Sr2CuZn (R3m); rVV10; lowest optical phonon at the zone centre (negative if imaginary): 68.21 cm⁻¹
orthorhombic perovskite HfSrO3 (Pnma); DFT (r2SCAN); volume: 14 Å³ per atom
Na2ScCO7P (P2_1/m); hybrid DFT (HSE06); calculated band gap: 6.5 eV
C18H12Br2 (P2_1/c); r2SCAN+rVV10; distance to the next valence band: 0.00 eV